DFT results

Y3CuSiSe7 (space group P63) was studied in r²SCAN, where its mean on-site interatomic force constant (IFC) for Y equals 94 N/m, its mean on-site interatomic force constant (IFC) for Cu equals 95 N/m, its mean on-site interatomic force constant (IFC) for Si equals 250 N/m and its mean on-site interatomic force constant (IFC) for Se equals 122 N/m. Within r2SCAN+rVV10, BiMnSe2Br (space group Pnma) is found to have a mean on-site interatomic force constant (IFC) for Bi of 100 N/m, a mean on-site interatomic force constant (IFC) for Mn of 63 N/m, a mean on-site interatomic force constant (IFC) for Se of 99 N/m and a mean on-site interatomic force constant (IFC) for Br of 49 N/m. Rb3CoO2 (space group Pnma) was studied in r²SCAN, where its mean on-site interatomic force constant (IFC) for Rb equals 38 N/m, its mean on-site interatomic force constant (IFC) for Co equals 253 N/m and its mean on-site interatomic force constant (IFC) for O equals 141 N/m. Within r2SCAN+rVV10, C6H10EuN3O11P2 (space group C2/c, #15) is found to have a mean on-site interatomic force constant (IFC) for Eu of 225 N/m, a mean on-site interatomic force constant (IFC) for C of 831 N/m, a mean on-site interatomic force constant (IFC) for P of 976 N/m, a mean on-site interatomic force constant (IFC) for O of 399 N/m, a mean on-site interatomic force constant (IFC) for N of 830 N/m and a mean on-site interatomic force constant (IFC) for H of 230 N/m. MgSeO4 (space group Cmce, #64) was studied in r²SCAN, where its mean on-site interatomic force constant (IFC) for Mg equals 105 N/m, its mean on-site interatomic force constant (IFC) for Se equals 981 N/m and its mean on-site interatomic force constant (IFC) for O equals 284 N/m. Within r²SCAN, YCuOSe (space group P4/nmm, #129) is found to have a mean on-site interatomic force constant (IFC) for Y of 196 N/m, a mean on-site interatomic force constant (IFC) for Cu of 37 N/m, a mean on-site interatomic force constant (IFC) for O of 189 N/m and a mean on-site interatomic force constant (IFC) for Se of 102 N/m. Within r²SCAN, TlSb4F13 (space group I-4) is found to have a mean on-site interatomic force constant (IFC) for Tl of 29 N/m, a mean on-site interatomic force constant (IFC) for Sb of 323 N/m and a mean on-site interatomic force constant (IFC) for F of 108 N/m. Within r²SCAN, Ta4CN (space group C2/m, #12) is found to have a mean on-site interatomic force constant (IFC) for Ta of 281 N/m, a mean on-site interatomic force constant (IFC) for C of 295 N/m and a mean on-site interatomic force constant (IFC) for N of 233 N/m. Within r²SCAN, Ag2BeGeSe4 (space group I-4) is found to have a mean on-site interatomic force constant (IFC) for Ag of 47 N/m, a mean on-site interatomic force constant (IFC) for Be of 105 N/m, a mean on-site interatomic force constant (IFC) for Ge of 200 N/m and a mean on-site interatomic force constant (IFC) for Se of 131 N/m. As2Te2S (space group R-3m, #166) was studied in r2SCAN+rVV10, where its mean on-site interatomic force constant (IFC) for As equals 80 N/m, its mean on-site interatomic force constant (IFC) for Te equals 92 N/m and its mean on-site interatomic force constant (IFC) for S equals 59 N/m. YVO3 (space group Pnma, #62) was studied in r2SCAN+U, where its mean on-site interatomic force constant (IFC) for Y equals 216 N/m, its mean on-site interatomic force constant (IFC) for V equals 332 N/m and its mean on-site interatomic force constant (IFC) for O equals 195 N/m. Within r2SCAN+rVV10, Ba2CaIn2As4 (space group C2/m, #12) is found to have a mean on-site interatomic force constant (IFC) for Ba of 53 N/m, a mean on-site interatomic force constant (IFC) for Ca of 69 N/m, a mean on-site interatomic force constant (IFC) for In of 116 N/m and a mean on-site interatomic force constant (IFC) for As of 93 N/m.